- Y2Pd4CuGa3 (P-4m2): DFT-r2SCAN energy above hull 41 meV/atom, cohesive energy 4.46 eV/atom, states at Fermi level 0.47 per eV per atom, unenhanced Sommerfeld coefficient 11.0 mJ/(mol K²), density 8.12 g/cm³